First-principles data

KSb in P2₁2₁2₁, #19, 121Sb Mössbauer parameters by r2SCAN+rVV10 → mean isomer shift against InSb -0.45 mm/s
C17H8F3N5 in P-1 by r2SCAN+rVV10 shifted to the HSE06 gap → refractive index at 589 nm (at 33° from c) 0.35, refractive index at 589 nm (at 19° from a) 1.35, refractive index at 589 nm (at 41° from b) 2.08
In₂AgAuNi in P3m1, #156, uniaxial strain ∥ [112̄0]: -3%, transverse dimensions constant by DFT-r2SCAN → mean distance to the nearest neighbour 2.661 Å, shortest distance from Ni to its first shell of neighbours 2.579 Å, longest distance from Ni to its first shell of neighbours 3.144 Å
Y₃Si in R3̄m, #166 by a learned potential, on a structure that the potential relaxed and DFT didn't → volume by a learned potential, on a structure that it relaxed and DFT didn't 28.82 Å³ per atom, formation energy by a learned potential, on a structure that it relaxed and DFT didn't -0.158 eV per atom, energy above rivals by a learned potential, on a structure that it relaxed and DFT didn't 365 meV per atom
LaMn2Si in R3m by DFT-r2SCAN → states at the Fermi level per eV per atom of its element (La 5d) 0.36, states at the Fermi level per eV per atom of its element (La 4f) 0.082, states at the Fermi level per eV per atom of its element (Mn 3d) 0.59, states at the Fermi level per eV per atom of its element (Si 3p) 0.079
AlPt₅Pd₂ in I4/mmm, #139 by DFT-r2SCAN → elastic constant (C11) 299 GPa, elastic constant (C12) 209 GPa, elastic constant (C13) 195 GPa, elastic constant (C33) 308 GPa, elastic constant (C44) 92.0 GPa, elastic constant (C66) 92.7 GPa
Al3P2As in I-4m2 by PET-OMat-S (machine-learned potential) → bulk modulus 77 GPa
Ga₂Ru₃Pa in P3̄m1, #164 by DFT-r2SCAN → resistivity times mean free path along worst axis 17.0 ×10⁻¹⁶ Ω m²